DFT results

A substitutionally disordered alloy of Cu2ZnGe0.875Sn0.125S4 [I-42m, #121] was studied in HSE06, where its energy gap to the conduction band edge at the zone-boundary point k = (0.5, 0.5, 0) equals 1.80 eV.
Within HSE06, a random alloy of Bi2Te1.467Se1.533 [R-3m] is found to have an energy gap to the conduction band edge at the zone-boundary point k = (0, 0, 1.5) of 1.00 eV.